DFT results

crystal  symmetry  case  theory  electronic heat capacity coefficient γ [mJ/(mol K²)]  expt.
Zr₂Hf₂CoIrSi₄  C222, #21  on the lattice of Zr2Ta2CoIrSi4  PBEsol+DMFT  21.93  -
Nb₂C (niobium subcarbide)  P3̄m1, #164  +0.8% biaxial strain in the (10-10) plane  PBEsol+DMFT  2.679  unstrained NbC0.5 (alloy, orthorhombic): Sommerfeld coefficient = 0.839 mJ/(mol K²)
Ir₃RuO₈  Immm, #71  +1% uniaxial strain along [100]  PBEsol+DMFT  18.05  -
TaNbB₄  Pmmm, #47  1 + 1 superlattice  PBEsol+DMFT  4.728  -
Pd₂Si₃  P6₃/mmc, #194  +2.4% uniaxial strain along [0001]  PBEsol+DMFT  3.485  -
IrCo₂PdGa₄  C2/m, #12  C2/m order  PBEsol+DMFT  21.568  -
PdNi₂Sn  P4/mmm, #123  -  PBEsol+DMFT  7.788  -
CdFeSn  P4/nmm  -  PBEsol+DMFT  33.60  -
MnFeW₂P₄  P3̄m1, #164  1 + 1 superlattice  PBEsol+DMFT  31.952  -
NiPt  -  (001) film, about 8 Å thick, with Ru for the outermost Ni  PBEsol+DMFT  12.924  -
NdNi₂P₂  I4/mmm, #139  -  PBEsol+DMFT  4.490  -
Zr₂MoC₂N  P3̄m1, #164  -  PBEsol+DMFT  5.352  -
Nb₂SnS₆  P3̄m1, #164  -  PBEsol+DMFT  13.887  -
Co₄Pt₅  I4/mmm, #139  -  PBEsol+DMFT  131.94  -
Zr2CoNi  P21/m  at 4 GPa  PBEsol+DMFT  9.284  -
Cd3Y4Fe2  P2/m  on the lattice of Mg3Y4Fe2  PBEsol+DMFT  61.956  -